formula & space group & method & result \\
\hline
VO2F & P1 & r2SCAN meta-GGA & cell volume (24 atoms) 293.8 Å³ \\
PbS & Pnma, #62 & r2SCAN+rVV10 & unit cell volume (8 atoms) 209.6 Å³; volume per atom 26.20 Å³ \\
Ga5IrLa & P4/mmm, #123 & MACE-MPA-0 (machine-learned potential) & unit cell volume 140.6 Å³; number of formula units Z 1; volume per atom 20.08 Å³ \\
NiGaAs & P4/nmm & SevenNet-l3i5 (machine-learned potential) & conventional cell volume (6 atoms) 92.52 Å³ \\
Cu2HfSc & P4/mmm, #123 & DFT-LDA & volume of the unit cell 62.73 Å³; number of formula units Z 1 \\
Si4C3Ge & Pmm2 & r2SCAN meta-GGA & volume of the conventional unit cell (Z = 1) 98.49 Å³; volume per atom 12.31 Å³ \\
AlB2-type CaGa2 & - & r2SCAN meta-GGA & unit cell volume 68.49 Å³; number of atoms in the cell 3; volume per atom 22.83 Å³ \\
PtAu & P-6m2 & r2SCAN meta-GGA & unit cell volume 32.86 Å³; number of formula units Z 1 \\
HfP2Zn & P3m1, #156 & HSE06 hybrid DFT & unit cell volume (4 atoms) 78.80 Å³ \\
CuNiScZn & F-43m, #216 & r2SCAN+rVV10 & cell volume (16 atoms) 219.7 Å³ \\
AgScSn & F-43m, #216 & PET-OMat-S (machine-learned potential) & unit-cell volume (12 atoms) 278.1 Å³ \\
Al9Co3Si & P6_3/mmc, #194 & r2SCAN meta-GGA & conventional cell volume (26 atoms) 349.4 Å³ \\
Mg2Y3Sn & P-3m1 & HSE06 hybrid DFT & unit cell volume (6 atoms) 159.4 Å³; volume per atom 26.57 Å³ \\
As4BaNi4Rb & P4/mmm, #123 & GGA-PBE & conventional cell volume (10 atoms) 211.9 Å³ \\
Bi3La4Te & I4/mmm, #139 & r2SCAN+rVV10 & conventional cell volume 570.9 Å³; number of atoms in the cell 16 \\
K3NbO4 & I-42m, #121 & r2SCAN meta-GGA & cell volume V (Z = 2) 346.4 Å³ \\
As2GaIn5P4 & P1, #1 & PET-OMAD-S+D3(BJ) (machine-learned potential) & conventional cell volume 295.2 Å³; number of formula units Z 1 \\
CaO4V2 & P2_1/c, #14 & r2SCAN+U & conventional cell volume (28 atoms) 296.5 Å³ \\
MgO4TiZn & Cm, #8 & r2SCAN meta-GGA & unit-cell volume 163.5 Å³; number of formula units Z 2; volume per atom 11.68 Å³ \\
SrZnCmRuO6 & Pc, #7 & r2SCAN meta-GGA & cell volume V (20 atoms) 243.4 Å³; volume per atom 12.17 Å³ \\
Mn2IrPd & P4/mmm & r2SCAN meta-GGA & unit cell volume 113.4 Å³; number of atoms in the cell 8 \\
Ga2N & I41/amd & PET-OMat-S (machine-learned potential) & volume of the conventional unit cell (Z = 4) 158.5 Å³ \\
AgF4K & I4/mcm, #140 & GGA-PBEsol & unit cell volume 398.0 Å³; number of atoms in the cell 24 \\
AgPd & Pmmn, #59 & EAM (force field) & conventional cell volume (4 atoms) 63.16 Å³ \\